First-principles data

SrCaMgSbAs (Cmc21)
functional: r2SCAN+rVV10
u_rms(Mg) along a at 298 K: 0.094 Å
root mean square displacement (RMSD) of Mg along the crystallographic b axis at 298 K: 0.107 Å
rms displacement of Mg along c at 298 K: 0.115 Å
u_rms(Sb) along a at 298 K: 0.087 Å
root mean square displacement (RMSD) of Sb along the crystallographic b axis at 298 K: 0.094 Å
rms displacement of Sb along c at 298 K: 0.111 Å

BaCa4Se5 (C2/m)
functional: r2SCAN+rVV10
u_rms(Ba) along a at 298 K: 0.094 Å
root mean square displacement (RMSD) of Ba along the crystallographic b axis at 298 K: 0.092 Å
rms displacement of Ba along c at 298 K: 0.092 Å
u_rms(Ca) along a at 298 K: 0.098 Å
root mean square displacement (RMSD) of Ca along the crystallographic b axis at 298 K: 0.098 Å
rms displacement of Ca along c at 298 K: 0.099 Å

BaCa2O3 (P-3m1)
functional: r2SCAN meta-GGA
rms displacement of Ba along c at 298 K: 0.094 Å
root mean square atomic displacement (Ba, ⊥ c, 298 K): 0.084 Å
rms displacement of Ca along c at 298 K: 0.076 Å
root mean square atomic displacement (Ca, ⊥ c, 298 K): 0.081 Å
rms displacement of O along c at 298 K: 0.089 Å
root mean square atomic displacement (O, ⊥ c, 298 K): 0.089 Å

ZnMnO2 (I-42d)
functional: r2SCAN+U
rms displacement of Zn along c at 298 K: 0.091 Å
root mean square atomic displacement (Zn, ⊥ c, 298 K): 0.092 Å
rms displacement of Mn along c at 298 K: 0.099 Å
root mean square atomic displacement (Mn, ⊥ c, 298 K): 0.093 Å
rms displacement of O along c at 298 K: 0.092 Å
root mean square atomic displacement (O, ⊥ c, 298 K): 0.091 Å

Sr2FeRhO6 (R-3)
functional: r2SCAN+U
rms displacement of Sr along c at 298 K: 0.086 Å
root mean square atomic displacement (Sr, ⊥ c, 298 K): 0.085 Å
rms displacement of Fe along c at 298 K: 0.063 Å
root mean square atomic displacement (Fe, ⊥ c, 298 K): 0.064 Å
rms displacement of Rh along c at 298 K: 0.053 Å
root mean square atomic displacement (Rh, ⊥ c, 298 K): 0.053 Å

Cu2B2SeS3 (C2)
functional: r2SCAN meta-GGA
u_rms(Se) along a at 298 K: 0.076 Å
root mean square displacement (RMSD) of Se along the crystallographic b axis at 298 K: 0.068 Å
rms displacement of Se along c at 298 K: 0.068 Å
u_rms(S) along a at 298 K: 0.070 Å
root mean square displacement (RMSD) of S along the crystallographic b axis at 298 K: 0.069 Å
rms displacement of S along c at 298 K: 0.070 Å

Ag3SbS4 (Pmn21)
functional: r2SCAN meta-GGA
u_rms(Ag) along a at 298 K: 0.218 Å
root mean square displacement (RMSD) of Ag along the crystallographic b axis at 298 K: 0.208 Å
rms displacement of Ag along c at 298 K: 0.200 Å
u_rms(Sb) along a at 298 K: 0.118 Å
root mean square displacement (RMSD) of Sb along the crystallographic b axis at 298 K: 0.121 Å
rms displacement of Sb along c at 298 K: 0.118 Å

CaMg3O4 (Pmmm)
functional: r2SCAN meta-GGA
u_rms(O) along a at 298 K: 0.073 Å
root mean square displacement (RMSD) of O along the crystallographic b axis at 298 K: 0.075 Å
rms displacement of O along c at 298 K: 0.071 Å

SrBi3CuS6 (Pmc21)
functional: r2SCAN meta-GGA
u_rms(Sr) along a at 298 K: 0.091 Å
root mean square displacement (RMSD) of Sr along the crystallographic b axis at 298 K: 0.120 Å
rms displacement of Sr along c at 298 K: 0.112 Å
u_rms(Bi) along a at 298 K: 0.111 Å
root mean square displacement (RMSD) of Bi along the crystallographic b axis at 298 K: 0.138 Å
rms displacement of Bi along c at 298 K: 0.124 Å

NaMg3Al6Si6O18(BO3)3(OH)4 (R3m)
functional: r2SCAN meta-GGA
rms displacement of H along c at 298 K: 0.097 Å
root mean square atomic displacement (H, ⊥ c, 298 K): 0.203 Å
rms displacement of Si along c at 298 K: 0.060 Å
root mean square atomic displacement (Si, ⊥ c, 298 K): 0.056 Å
rms displacement of B along c at 298 K: 0.074 Å
root mean square atomic displacement (B, ⊥ c, 298 K): 0.060 Å

SrZnOS (P63mc)
functional: r2SCAN meta-GGA
rms displacement of Sr along c at 298 K: 0.115 Å
root mean square atomic displacement (Sr, ⊥ c, 298 K): 0.086 Å
rms displacement of Zn along c at 298 K: 0.091 Å
root mean square atomic displacement (Zn, ⊥ c, 298 K): 0.109 Å
rms displacement of O along c at 298 K: 0.092 Å
root mean square atomic displacement (O, ⊥ c, 298 K): 0.099 Å

Gd(OH)2Cl (P21/m)
functional: r2SCAN meta-GGA
u_rms(H) along a at 298 K: 0.173 Å
root mean square displacement (RMSD) of H along the crystallographic b axis at 298 K: 0.189 Å
rms displacement of H along c at 298 K: 0.136 Å
u_rms(Cl) along a at 298 K: 0.124 Å
root mean square displacement (RMSD) of Cl along the crystallographic b axis at 298 K: 0.102 Å
rms displacement of Cl along c at 298 K: 0.103 Å

DyPtAs (P63/mmc)
functional: r2SCAN meta-GGA
rms displacement of Dy along c at 298 K: 0.079 Å
root mean square atomic displacement (Dy, ⊥ c, 298 K): 0.091 Å
rms displacement of Pt along c at 298 K: 0.115 Å
root mean square atomic displacement (Pt, ⊥ c, 298 K): 0.079 Å
rms displacement of As along c at 298 K: 0.097 Å
root mean square atomic displacement (As, ⊥ c, 298 K): 0.073 Å

α-ThC2 (C2/c)
functional: r2SCAN meta-GGA
u_rms(Th) along a at 298 K: 0.068 Å
root mean square displacement (RMSD) of Th along the crystallographic b axis at 298 K: 0.068 Å
rms displacement of Th along c at 298 K: 0.071 Å
u_rms(C) along a at 298 K: 0.082 Å
root mean square displacement (RMSD) of C along the crystallographic b axis at 298 K: 0.081 Å
rms displacement of C along c at 298 K: 0.082 Å

Cu3AsSe3S (Cm)
functional: r2SCAN meta-GGA
u_rms(Se) along a at 298 K: 0.106 Å
root mean square displacement (RMSD) of Se along the crystallographic b axis at 298 K: 0.100 Å
rms displacement of Se along c at 298 K: 0.105 Å
u_rms(S) along a at 298 K: 0.104 Å
root mean square displacement (RMSD) of S along the crystallographic b axis at 298 K: 0.104 Å
rms displacement of S along c at 298 K: 0.105 Å

Ag2TeO5 (Cc)
functional: r2SCAN meta-GGA
u_rms(Ag) along a at 298 K: 0.091 Å
root mean square displacement (RMSD) of Ag along the crystallographic b axis at 298 K: 0.098 Å
rms displacement of Ag along c at 298 K: 0.118 Å
u_rms(Te) along a at 298 K: 0.073 Å
root mean square displacement (RMSD) of Te along the crystallographic b axis at 298 K: 0.071 Å
rms displacement of Te along c at 298 K: 0.074 Å

η-Mn3N2
functional: r2SCAN meta-GGA
rms displacement of Mn along c at 298 K: 0.066 Å
root mean square atomic displacement (Mn, ⊥ c, 298 K): 0.071 Å
rms displacement of N along c at 298 K: 0.064 Å
root mean square atomic displacement (N, ⊥ c, 298 K): 0.073 Å

Ca4N2S (Cmcm)
functional: r2SCAN meta-GGA
u_rms(Ca) along a at 298 K: 0.089 Å
root mean square displacement (RMSD) of Ca along the crystallographic b axis at 298 K: 0.087 Å
rms displacement of Ca along c at 298 K: 0.087 Å
u_rms(N) along a at 298 K: 0.096 Å
root mean square displacement (RMSD) of N along the crystallographic b axis at 298 K: 0.090 Å
rms displacement of N along c at 298 K: 0.092 Å

LaAlTe3 (C2/m)
functional: r2SCAN+rVV10
u_rms(Te) along a at 298 K: 0.126 Å
root mean square displacement (RMSD) of Te along the crystallographic b axis at 298 K: 0.113 Å
rms displacement of Te along c at 298 K: 0.120 Å

CaCu5-type YCu5 (P6/mmm)
functional: r2SCAN meta-GGA
rms displacement of Y along c at 298 K: 0.106 Å
root mean square atomic displacement (Y, ⊥ c, 298 K): 0.083 Å
rms displacement of Cu along c at 298 K: 0.078 Å
root mean square atomic displacement (Cu, ⊥ c, 298 K): 0.090 Å

Ti3Pt4Sb4 (I-42m)
functional: r2SCAN meta-GGA
rms displacement of Ti along c at 298 K: 0.069 Å
root mean square atomic displacement (Ti, ⊥ c, 298 K): 0.069 Å
rms displacement of Pt along c at 298 K: 0.070 Å
root mean square atomic displacement (Pt, ⊥ c, 298 K): 0.070 Å
rms displacement of Sb along c at 298 K: 0.071 Å
root mean square atomic displacement (Sb, ⊥ c, 298 K): 0.072 Å

Ti5Sn3 (P63/mcm)
functional: r2SCAN meta-GGA
rms displacement of Ti along c at 298 K: 0.085 Å
root mean square atomic displacement (Ti, ⊥ c, 298 K): 0.084 Å
rms displacement of Sn along c at 298 K: 0.077 Å
root mean square atomic displacement (Sn, ⊥ c, 298 K): 0.073 Å

SrAgAs (P63/mmc)
functional: r2SCAN meta-GGA
rms displacement of Sr along c at 298 K: 0.099 Å
root mean square atomic displacement (Sr, ⊥ c, 298 K): 0.106 Å
rms displacement of Ag along c at 298 K: 0.131 Å
root mean square atomic displacement (Ag, ⊥ c, 298 K): 0.101 Å
rms displacement of As along c at 298 K: 0.128 Å
root mean square atomic displacement (As, ⊥ c, 298 K): 0.086 Å

TmCrO3 (Pnma)
functional: r2SCAN+U
u_rms(O) along a at 298 K: 0.067 Å
root mean square displacement (RMSD) of O along the crystallographic b axis at 298 K: 0.073 Å
rms displacement of O along c at 298 K: 0.069 Å